{"formula": "BaPbOsO6", "sg": "P312", "xc": "evGW@r2SCAN", "theoretical widest gap near the Fermi level [eV]": 1.652, "theoretical gap between filled and empty levels [eV]": 1.652}
{"formula": "kesterite-type Cu₂ZnGeS₄", "case": "substitutional titanium on the germanium site (TiGe), 1/4 substitution", "xc": "HSE06", "theoretical widest gap near the Fermi level [eV]": 2.011, "theoretical gap between filled and empty levels [eV]": 2.011, "lab value": "undoped Cu2ZnGeS4 (kesterite, I-4): band gap = 1.85 eV (direct)"}
{"formula": "Sn₄Ge₄SeTe₇", "sg": "P1", "case": "neutral selenium antisite on the germanium site (SeGe) (site 1 of 4), 32 atoms per supercell", "xc": "B1WC", "theoretical widest gap near the Fermi level [eV]": 0.268, "theoretical gap between filled and empty levels [eV]": 0.000}
{"formula": "AgRhF4", "sg": "P21/c", "xc": "HSE06", "theoretical widest gap near the Fermi level [eV]": 2.278, "theoretical gap between filled and empty levels [eV]": 2.278}
{"formula": "Sr₇H₁₂Cl₂", "sg": "P-6", "xc": "DD-RSH-CAM", "theoretical widest gap near the Fermi level [eV]": 5.863, "theoretical gap between filled and empty levels [eV]": 5.863}
{"formula": "TaVIr2Ge2", "sg": "Pm", "case": "neutral Ir vacancy (site 6 of 8), 48-atom cell", "xc": "r2SCAN", "remark": "doubtful", "theoretical widest gap near the Fermi level [eV]": 0.254}
{"formula": "MgSnZn2O4", "sg": "Pmm2", "case": "neutral Sn vacancy, 32-atom cell", "xc": "DSH", "remark": "doubtful: the moment doesn't fit the electron count, so bands are partly filled on this k-mesh", "theoretical widest gap near the Fermi level [eV]": 0.598, "theoretical gap between filled and empty levels [eV]": 0.000, "net spin moment of the cell [μB]": 1.489, "largest spin moment on one atom [μB]": 0.258}
{"formula": "Ga3N2P", "sg": "Cm", "xc": "HSE06", "theoretical widest gap near the Fermi level [eV]": 1.042, "theoretical gap between filled and empty levels [eV]": 1.042}
{"formula": "SrSnO3", "sg": "P21/m", "case": "P substituting for O (site 2 of 3), 1 in 18", "xc": "DD-r2SCANH", "theoretical widest gap near the Fermi level [eV]": 3.189, "theoretical gap between filled and empty levels [eV]": 3.189, "net spin moment of the cell [μB]": 1, "largest spin moment on one atom [μB]": 0.528, "lab value": "undoped SrSnO3 (orthorhombic, Pnma): optical gap = 3.88 eV (powder, UV-Vis reflectance)"}
{"formula": "HfV2O7", "sg": "Pa-3", "case": "Zr substituting for V, 1 in 8", "xc": "HSE06", "theoretical widest gap near the Fermi level [eV]": 3.273, "theoretical gap between filled and empty levels [eV]": 0.620, "net spin moment of the cell [μB]": 1, "largest spin moment on one atom [μB]": 0.297}
{"formula": "MgGa₂SnN₄ (magnesium gallium tin nitride)", "sg": "I-42m", "case": "substitutional vanadium on the tin site, 1/4 substitution", "xc": "HSE06", "remark": "doubtful", "theoretical widest gap near the Fermi level [eV]": 1.613, "net spin moment of the cell [μB]": 1}
{"formula": "SrGe2O5", "sg": "P-1", "case": "Si substituting for Ge (site 1 of 3), 1 in 8", "xc": "r2SCAN50", "theoretical widest gap near the Fermi level [eV]": 8.597, "theoretical gap between filled and empty levels [eV]": 8.597}